Task: estimate the rev-vdW-DF2 result for InSb3S2Te4 (Pm).
Answer: volume of the conventional unit cell (Z = 1) 298.7 Å³

Task: estimate the r²SCAN result for Hf7AuC5 (Cmcm).
Answer: volume of the conventional unit cell 749.3 Å³ and number of atoms in the cell 52

Task: estimate the HSE06+D3 result for Li2Mo2O5(SeO3)2 (Pmn2_1).
Answer: volume of the conventional unit cell (Z = 12) 2568 Å³

Task: estimate the MACE-MPA-0 (machine-learned potential) result for TaNbO5 (Pmm2) (remark: doubtful).
Answer: volume of the conventional unit cell 181.4 Å³ and number of atoms in the cell 14